First-principles data

Q: What does r2SCAN+rVV10 give for Rb3MnNp2Te6 (space group No. 12)?
A: The nearest neighbours (Mn–Te) is 2.99 Å, the nearest neighbours (Np–Te) is 3.12 Å and the nearest neighbours (Rb–Te) is 3.60 Å.